First-principles data

According to r²SCAN+rVV10, AgGeSiTe<sub>4</sub> (P2/c) has a calculated density of 5.41 g cm⁻³ and a formation energy ΔE<sub>cp</sub> relative to the most competing phases of 11 meV atom⁻¹.
At the r²SCAN+rVV10 level, amorphous hafnium scandium oxynitride (Sc/(Hf+Sc) = 0.09, N/(N+O) = 0.07) (remark: a learned potential made the glass) shows a mass density (ρ) of 9.173 g cm⁻³, a Young's modulus (Y) of 155.170 GPa, an average cation CN of 6.330, a mean bond distance of 2.112 Å and a formation energy relative to the pure elements of -3.574 eV atom⁻¹.
At the r2SCAN level, amorphous Ti<sub>0.57</sub>Y<sub>0.43</sub> (remark: a learned potential made the glass) shows a mass density (ρ) of 4.525 g cm⁻³, a mean coordination number ⟨r⟩ of 11.807, a mean bond distance of 3.196 Å and a formation energy relative to the pure elements of 0.215 eV atom⁻¹.
According to PBEsol, the cesium mercury selenide Cs<sub>2</sub>HgSe<sub>2</sub> (C2/m) has a calculated density of 4.927 g cm⁻³, a nearest-neighbor distance averaged over all atoms of 2.928 Å, an a-axis lattice constant of 15.89 Å, a unit-cell parameter b of 5.613 Å, a unit cell dimension c of 4.723 Å and a conventional unit-cell parameter β of 92.53 deg.
At the r²SCAN+rVV10 level, amorphous Hf<sub>0.33</sub>Al<sub>0.3</sub>Y<sub>0.24</sub>Ta<sub>0.13</sub>O<sub>1.79</sub> (remark: a learned potential made the glass) shows a mass density (ρ) of 6.76 g cm⁻³.
At the r2SCAN level, the strontium zinc silicide SrZnSi (I4<sub>1</sub>md) shows a calculated density of 4.246 g cm⁻³, a nearest-neighbor distance averaged over all atoms of 2.762 Å, an a-axis lattice constant of 4.367 Å, a unit cell dimension c of 14.85 Å and an average distance from the Zn site to its 3 nearest neighbors of 2.499 Å. Measurements on SrZnSi (Ni2In type, P63/mmc) find a density of 4.13 g/cm³ (direct density measurement).
According to optB86b-vdW, Li<sub>6</sub>Nb<sub>5</sub>WOF<sub>35</sub> (P1) has a calculated density of 3.88 g cm⁻³ and a formation energy ΔE<sub>cp</sub> relative to the most competing phases of 27 meV atom⁻¹.
At the r²SCAN+rVV10 level, amorphous Si<sub>0.12</sub>Te<sub>0.49</sub>Se<sub>0.39</sub> (remark: a learned potential made the glass) shows a mass density (ρ) of 4.79 g cm⁻³.
At the r2SCAN level, Nd2PdPtO5 (Pm) shows a calculated density of 9.12 g cm⁻³ and a formation energy ΔE<sub>cp</sub> relative to the most competing phases of -10 meV atom⁻¹.
At the PBEsol level, the titanium silicide Ti<sub>3</sub>Si (Cmcm) shows a calculated density of 4.52 g cm⁻³, a formation energy ΔE<sub>cp</sub> relative to the most competing phases of 63 meV atom⁻¹ and an electronic density of states at the Fermi level N(E<sub>F</sub>) of 1.10 per eV per atom.
At the r²SCAN+U+rVV10 level, scheelite-type europium(II) molybdate shows a calculated density of 6.42 g cm⁻³, a formation energy ΔE<sub>cp</sub> relative to the most competing phases of -52 meV atom⁻¹ and an electronic density of states at the Fermi level N(E<sub>F</sub>) of 0.58 per eV per atom.
According to r2SCAN, intermetallic FeRu<sub>3</sub> (C2/m) (remark: not the ground state) has a calculated density of 11.22 g cm⁻³, a nearest-neighbor distance averaged over all atoms of 2.638 Å, an a-axis lattice constant of 8.823 Å, a unit-cell parameter b of 2.677 Å, a unit cell dimension c of 4.571 Å and a conventional unit-cell parameter β of 100.1 deg.
At the r²SCAN+rVV10 level, amorphous Hf70Ba30 oxide (remark: a learned potential made the glass) shows a mass density (ρ) of 7.84 g cm⁻³.
According to a learned potential, amorphous silicon yttrium oxynitride (Y/(Si+Y) = 0.41, N/(N+O) = 0.23) has a mass density (ρ) of 3.760 g cm⁻³, an atomic density of 75.757 atoms/nm³ and an average cation coordination of 5.071.
At the r²SCAN+rVV10 level, the calcium zirconium titanium oxide CaZrTi<sub>2</sub>O<sub>7</sub> (P-1) shows a calculated density of 4.48 g cm⁻³, a formation energy ΔE<sub>cp</sub> relative to the most competing phases of -5 meV atom⁻¹ and a cohesive energy of the solid of 7.01 eV atom⁻¹.
At the r2SCAN level, Ag4GaAl3 (C2/m) shows a calculated density of 7.29 g cm⁻³.